{"formula": "BaSi2As2", "sg": "P42mc", "xc": "r2SCAN+rVV10", "barium 5p occupation number per atom": 6.0, "mean energy of the filled barium 5p states measured from the valence band edge [eV]": -13.84, "silicon 3p occupation number per atom": 2.6, "arsenic 4s occupation number per atom": 1.7, "mean energy of the filled arsenic 4s states measured from the valence band edge [eV]": -10.73, "arsenic 4p occupation number per atom": 4.1}
{"formula": "K2RbTe3", "sg": "Cmcm, orthorhombic", "xc": "r2SCAN+rVV10", "rubidium 4p occupation number per atom": 6.0, "normalized first moment of the occupied Rb 4p projected density of states about EF [eV]": -11.53, "potassium 3p occupation number per atom": 6.0, "normalized first moment of the occupied K 3p projected density of states about EF [eV]": -14.22, "tellurium 5s occupation number per atom": 1.9, "normalized first moment of the occupied Te 5s projected density of states about EF [eV]": -10.29}
{"formula": "HgC4N2H4Br2", "sg": "C2/m, monoclinic", "xc": "r2SCAN+rVV10", "mercury 5d occupation number per atom": 10, "mean energy of the filled mercury 5d states measured from the valence band edge [eV]": -5.53, "carbon 2p occupation number per atom": 2.4, "mean energy of the filled carbon 2p states measured from the valence band edge [eV]": -5.47, "nitrogen 2p occupation number per atom": 3.2, "mean energy of the filled nitrogen 2p states measured from the valence band edge [eV]": -4.65}
{"formula": "La2IrGa8", "sg": "P4/mmm", "xc": "DFT-r2SCAN", "lanthanum 5d occupation number per atom": 2.6, "normalized first moment of the occupied La 5d projected density of states about EF [eV]": -2.64, "lanthanum 4f occupation number per atom": 0.2, "normalized first moment of the occupied La 4f projected density of states about EF [eV]": -1.47, "iridium 5d occupation number per atom": 8.0, "normalized first moment of the occupied Ir 5d projected density of states about EF [eV]": -3.14}